When cubic GaAs (110) covered by rock-salt TbTe (100) is calculated with r2SCAN+rVV10 (remark: this method failed a lab check: work of separation), the separation work is 0.97 J/m².
When magnesium boron nitride (P4/mmm, No. 123) (+1.2% strain applied along the [110] axis) is calculated with r²SCAN, the average lateral strain is -0.338 %.
We ran HSE on RbK2(CO3)2 (R-3m) and found that its calculated energy gap is 0.00 eV.
We ran HSE on ScNiF6 (R-3) and found that its lowest zone-centre optic mode frequency (negative when imaginary) is 68.43 cm⁻¹.
When intermetallic Mg3HfZn4 (I4/mmm, No. 139) is calculated with r²SCAN (remark: metallic, and in good metals electrons carry most of the heat), the bulk modulus divided by modulus of rigidity is 1.87, the v_l is 4.40 km s⁻¹, the transverse elastic wave velocity v_t is 2.46 km s⁻¹, the average elastic wave velocity v_m is 2.73 km s⁻¹, the Debye temperature is 315 K and the κ_L,min is 0.77 W m⁻¹ K⁻¹.
When intermetallic Ta2Rh9Zn (P4/mmm, No. 123) is calculated with r²SCAN, the size of the Zn NMR quadrupolar coupling C_Q is 3.65 MHz and the Zn NQR frequency ν_NQR (highest line) is 1.09 MHz.
When intermetallic Lu3Pd (Pnma, No. 62) is calculated with r²SCAN, the net magnetic moment μ is 0.14 μ_B/atom.
We ran GGA-PBEsol on ruthenium silicide (Ru5Si) (P2/m, No. 10) and found that its cell volume per atom is 13.3 A^3/atom.
We ran r2SCAN+rVV10 on the interface between Ni (111) and BaWO4 (101) (remark: this method failed a lab check: a work of adhesion's change between two substrates) and found that its ideal work of separation (W_sep) is 0.60 J/m², its interfacial work of adhesion (bounded above by 2γ of the metal) is 0.60 J/m² and its wetting angle θ is 139 °.
We ran r2SCAN+rVV10 on Ag2MnSiSe4 (Pmn2_1, No. 31) and found that its first moment of the normalized silver partial phonon density of states is 75 cm⁻¹, its first moment of the normalized manganese partial phonon density of states is 153 cm⁻¹, its first moment of the normalized silicon partial phonon density of states is 355 cm⁻¹ and its first moment of the normalized selenium partial phonon density of states is 150 cm⁻¹.
We ran r2SCAN+rVV10 on cubic ZrRu (110) covered by tetragonal BaNb4O6 (001) and found that its separation work is 2.05 J/m², its shortest nearest-neighbor distance across the interface is 2.25 angstrom and its work function difference (BaNb4O6 minus ZrRu) is -0.98 eV.
When yttrium silver gold sulfide (Y2AgAuS4) (P-6m2, No. 187) is calculated with r2SCAN and r2SCAN+rVV10 (remark: has imaginary modes), the static dielectric constant is 9.3.